La2Cu2Se5 [P42/m] by PBEsol → unit cell volume 437.6 Å³, number of atoms in the cell 18
BaP$_{2}$Ti [#166] by HSE06 → volume of the conventional unit cell (hexagonal axes) 269.9 Å³, number of formula units Z 3
As$_{4}$Nb$_{2}$Sr$_{3}$ [#115] by r2SCAN → volume of the unit cell (Z = 1) 231.5 Å³
ZrPdPb2 [P4/nmm] by PET-MAD-S 1.6 (machine-learned potential) → unit cell volume 180.3 Å³, number of atoms in the cell 8, volume per atom 22.53 Å³